{"formula": "La6PuO12", "sg": "R-3", "xc": "r²SCAN", "NV (300 K) [cm⁻³]": 7.2e+20, "splitting between the top valence band and the next same-spin band [eV]": 0.68, "energy offset to the valence-band maximum of the other spin channel [eV]": 0.81}
{"formula": "Fr2RbRuF6", "sg": "Fm-3m", "xc": "r²SCAN", "NV (300 K) [cm⁻³]": 3.2e+21, "splitting between the top valence band and the next same-spin band [eV]": 0.00, "energy offset to the valence-band maximum of the other spin channel [eV]": 0.38}
{"formula": "Ca2Co3O8", "sg": "P63mc", "xc": "r2SCAN+U", "NV (300 K) [cm⁻³]": 5.1e+20, "splitting between the top valence band and the next same-spin band [eV]": 0.00, "energy offset to the valence-band maximum of the other spin channel [eV]": 0.33}
{"formula": "C44H28LiN4", "sg": "P-1", "xc": "r2SCAN+rVV10", "NV (300 K) [cm⁻³]": 5.7e+20, "splitting between the top valence band and the next same-spin band [eV]": 0.00}
{"formula": "LiTlMoF6", "sg": "C2", "xc": "r2SCAN+U", "NV (300 K) [cm⁻³]": 6.4e+20, "splitting between the top valence band and the next same-spin band [eV]": 0.07, "energy offset to the valence-band maximum of the other spin channel [eV]": 1.29}
{"formula": "TiTaO4", "sg": "Pc", "xc": "r2SCAN+U", "NV (300 K) [cm⁻³]": 2.9e+20, "splitting between the top valence band and the next same-spin band [eV]": 0.00, "energy offset to the valence-band maximum of the other spin channel [eV]": 2.75}
{"formula": "Na2MoCl6", "sg": "R-3", "xc": "r2SCAN+U+rVV10", "NV (300 K) [cm⁻³]": 3.7e+20, "splitting between the top valence band and the next same-spin band [eV]": 0.02, "energy offset to the valence-band maximum of the other spin channel [eV]": 0.66}
{"formula": "V2O3F3", "sg": "P1", "xc": "r2SCAN+U", "NV (300 K) [cm⁻³]": 9.9e+20, "splitting between the top valence band and the next same-spin band [eV]": 0.01, "energy offset to the valence-band maximum of the other spin channel [eV]": 1.53}
{"formula": "CsGdP4O12", "sg": "P2_1/c", "xc": "r²SCAN", "NV (300 K) [cm⁻³]": 1.2e+21, "splitting between the top valence band and the next same-spin band [eV]": 0.00, "energy offset to the valence-band maximum of the other spin channel [eV]": 0.03}
{"formula": "RbLiRhF6", "sg": "P312", "xc": "r²SCAN", "NV (300 K) [cm⁻³]": 1.3e+21, "splitting between the top valence band and the next same-spin band [eV]": 0.01, "energy offset to the valence-band maximum of the other spin channel [eV]": 0.35}
{"formula": "La2MnGaO6", "sg": "P21/c", "xc": "r2SCAN+U", "NV (300 K) [cm⁻³]": 2.5e+19, "splitting between the top valence band and the next same-spin band [eV]": 0.74, "energy offset to the valence-band maximum of the other spin channel [eV]": 1.56}
{"formula": "CsCaTiBr6", "sg": "C2", "xc": "r2SCAN+U+rVV10", "NV (300 K) [cm⁻³]": 1.9e+20, "splitting between the top valence band and the next same-spin band [eV]": 1.13, "energy offset to the valence-band maximum of the other spin channel [eV]": 1.18}